DFT results

| Compound | Space group | Theory | Volume [Å³ per atom] |
|---|---|---|---|
| tetragonal LaZrAs | P4/nmm | SCAN | 24.8 |